First-principles data

When Hf<sub>3</sub>Lu<sub>8</sub>Se<sub>18</sub> in C2 is calculated with r2SCAN+D4, the total magnetic moment is 0.00 μB per formula unit. We ran HSEsol on RbGeCl<sub>3</sub> (rubidium germanium trichloride) in P2<sub>1</sub>/m and found that its total magnetic moment is 0.00 μB per formula unit. When Ru4Ni5 in I4/m is calculated with r²SCAN (remark: another spin order may be lower), the total magnetic moment is 4.07 μB per formula unit. When CdLiGe in P-6m2 is calculated with r²SCAN, the total magnetic moment is 0.00 μB per formula unit.